Computed values

RS-DDH predicts that a Ba atom occupying a Mg lattice site (BaMg) in magnesium acetylide (P4₂/mnm) (1/8 substitution) has a calculated width of the largest electronic gap close to EF of 3.983 eV and a calculated electronic gap between occupied and empty levels of 3.983 eV.
HSE06 predicts that K₂CuCoH₆ (P-3m1) has a calculated energy band gap of 2.74 eV.
r2SCAN+rVV10 gives Y₅Bi₄Te₅ (I4/mmm) a bulk modulus B of 59 GPa.
r2SCAN gives IrAsTe (P2₁3) a powder SHG coefficient of 25.3 pm/V, a max. d_SHG (all polarizations parallel) of 34.5 pm/V, an optical index n of 4.13 and a nonlinear optical Miller delta δM of 0.006 pm/V.
HSE06 predicts that ZrCoP (Pnma) has a calculated energy band gap of 0.00 eV.
r2SCAN predicts that KTlHg2F8 (P2/m) has a ΔHf of -1.98 eV/atom.
r2SCAN predicts that CrB-type ThRu has a plasma energy ħω_p along a of 4.8 eV, a b-axis plasma energy of 2.6 eV and a c-axis plasma frequency of 4.9 eV.
r2SCAN+rVV10 gives CsAg₂ClF₂ (P2₁/m) a distance to the convex hull of 112 meV atom⁻¹, an atomization energy per atom of 3.20 eV/atom and a D_calc of 5.16 g/cm^3.
r2SCAN+rVV10 gives Mg₅SeS₄ (I4/mmm) a bulk modulus B of 78 GPa.
rev-vdW-DF2 predicts that pyrite-type ruthenium disulphide has a Voigt-Reuss-Hill Poisson ratio ν_VRH of 0.219, a vL (polycrystal) of 7.501 km/s, a polycrystalline shear wave velocity of 4.502 km/s and a Debye temperature (elastic) of 602.8 K.
LDA predicts that Ga₂Al₄P₃As₃ (P3m1) has a harmonic mean of the directional hole effective masses of 0.305 m_e.
r2SCAN+U predicts that LiV₄OF₁₁ (P1) has a magnetic transition temperature from mean-field theory (MFT) of 306 K, a TCW of 190 K and an energy span of the magnon dispersion of 164 meV.